Computed values

Compound, Space group, Method, Electron-phonon resistivity at 300 K [μΩ-cm]
AlZrIn6, P4/mmm, r2SCAN, 36.5